When Sc6Sn2N (Fm-3m) is calculated with mBEEF, the unit cell volume is 726.1 Å³ and the number of atoms in the cell is 36.
When FrCdI3 (C2/m) is calculated with r2SCAN+rVV10, the unit cell volume (Z = 4) is 923.2 Å³ and the volume per atom is 46.16 Å³.